Calculated properties

Calculations on CdNi4Nd (F-43m, No. 216) with PBEsol+SOC yield a net magnetic moment μ of 0.38 μ_B/atom.

With r²SCAN+rVV10, we obtain for orthorhombic ThPuTe<sub>6</sub> (Amm2) a net magnetic moment μ of 0.00 μ_B/atom.

With DFT (r2SCAN), we obtain for triclinic K<sub>4</sub>CuGe<sub>2</sub>O<sub>7</sub> (P-1) a net magnetic moment μ of 0.00 μ_B/atom.

With r²SCAN+rVV10, we obtain for rhombohedral Li<sub>2</sub>MoTe<sub>2</sub> (R-3c) a net magnetic moment μ of 0.00 μ_B/atom.

With DFT (r2SCAN), we obtain for monoclinic Ca<sub>4</sub>Y<sub>4</sub>Mn<sub>2</sub>Fe<sub>2</sub>GaZr<sub>3</sub>O<sub>24</sub> (Cc) a net magnetic moment μ of 0.00 μ_B/atom.

With r²SCAN+U, we obtain for tetragonal Ra<sub>2</sub>YUO<sub>6</sub> (I4/m) a net magnetic moment μ of 0.00 μ_B/atom.

With DFT (r2SCAN), we obtain for hexagonal Hf<sub>2</sub>Fe<sub>12</sub>P<sub>7</sub> (P-6) a net magnetic moment μ of 0.01 μ_B/atom.

With HISS, we obtain for orthorhombic Hf<sub>2</sub>ZrCrN<sub>2</sub> (Amm2) a net magnetic moment μ of 0.39 μ_B/atom.

With DFT (PBEsol), we obtain for orthorhombic Ca<sub>2</sub>FeO<sub>3</sub> (Immm) (remark: not the ground state; doubtful: it relaxed to a cell whose proportions differ from the given one's by over 8%) a net magnetic moment μ of 0.00 μ_B/atom.

With DFT (r2SCAN), we obtain for Al6SnO11 (C2/m) a net magnetic moment μ of 0.00 μ_B/atom.

With DFT (r2SCAN), we obtain for orthorhombic CaCuO<sub>2</sub> (Cmcm) a net magnetic moment μ of 0.00 μ_B/atom.

Calculations on PaScCl6 (C2/m, No. 12) with r²SCAN+rVV10 yield a net magnetic moment μ of 0.00 μ_B/atom.

With DFT (r2SCAN), we obtain for orthorhombic Ca<sub>3</sub>Co<sub>2</sub>Ga<sub>9</sub> (Immm) a net magnetic moment μ of 0.00 μ_B/atom.

Calculations on rhombohedral Cs<sub>16</sub>HgZn<sub>4</sub>P<sub>8</sub> (R-3m) with hybrid DFT (HSE06) yield a net magnetic moment μ of 0.00 μ_B/atom.

Calculations on hexagonal NiCo<sub>6</sub>Ge (P-6m2) (ε<sub>biax</sub> = +1.5% in the (0001) plane, all other strains zero) with DFT-LDA yield a net magnetic moment μ of 1.10 μ_B/atom.

With hybrid DFT (HSE06), we obtain for tetragonal Ba<sub>4</sub>Hf<sub>3</sub>TiO<sub>12</sub> (P4/mmm) a net magnetic moment μ of 0.00 μ_B/atom.

Calculations on orthorhombic IrNi<sub>3</sub> (Imm2) with hybrid DFT (HSE06) (remark: doubtful: the cells may be in different spin or electronic states, so their differences needn't come from the stated change) yield a net magnetic moment μ of 0.62 μ_B/atom.

Calculations on Mo2Co5Rh (Amm2) with r²SCAN-L yield a net magnetic moment μ of 0.28 μ_B/atom.

With DFT (r2SCAN), we obtain for orthorhombic CdMnSSe (Pmm2) (magnetic ordering: ferromagnetic) a net magnetic moment μ of 1.25 μ_B/atom.

With hybrid DFT (HSE06), we obtain for orthorhombic La<sub>2</sub>ZnO<sub>4</sub> (Pnma) a net magnetic moment μ of 0.00 μ_B/atom.

With DFT (r2SCAN), we obtain for tetragonal YCo<sub>2</sub>Zn<sub>9</sub> (I4<sub>1</sub>/amd) a net magnetic moment μ of 0.00 μ_B/atom.

Calculations on triclinic Al<sub>9</sub>CrO<sub>12</sub>(BO<sub>3</sub>)<sub>2</sub> (P1) with r²SCAN+U yield a net magnetic moment μ of 0.10 μ_B/atom.

With DFT (r2SCAN), we obtain for monoclinic GeBO<sub>3</sub> (C2) a net magnetic moment μ of 0.00 μ_B/atom.

With DFT (PBEsol), we obtain for monoclinic RbSmC<sub>2</sub>O<sub>6</sub> (C2/c) a net magnetic moment μ of 0.50 μ_B/atom.

Calculations on sarcopside-type ferrous orthophosphate with r²SCAN+U (remark: the magnetic order is undecided) yield a net magnetic moment μ of 0.31 μ_B/atom.

With vdW-DF-C09, we obtain for Mn2CrGaO6 (R3) a net magnetic moment μ of 0.50 μ_B/atom.

With r²SCANh, we obtain for trigonal HgAs<sub>2</sub>O<sub>6</sub> (P-31m) a net magnetic moment μ of 0.00 μ_B/atom.

Calculations on Ba2EuReO6 (Fm-3m) with DFT (r2SCAN) yield a net magnetic moment μ of 0.80 μ_B/atom.

With DFT (r2SCAN), we obtain for cubic Sr<sub>24</sub>MnHf<sub>3</sub>O<sub>32</sub> (Pm-3m) (remark: the magnetic order is undecided) a net magnetic moment μ of 0.05 μ_B/atom.

Calculations on monoclinic KFeTaS<sub>3</sub> (P2<sub>1</sub>/m) with DFT (r2SCAN) yield a net magnetic moment μ of 0.00 μ_B/atom.

With hybrid DFT (HSE06), we obtain for tetragonal Fe<sub>7</sub>InCN (P4<sub>2</sub>/mmc) a net magnetic moment μ of 1.87 μ_B/atom.

With DFT (r2SCAN), we obtain for monoclinic Hg<sub>2</sub>S<sub>2</sub>O<sub>7</sub> (P2) a net magnetic moment μ of 0.00 μ_B/atom.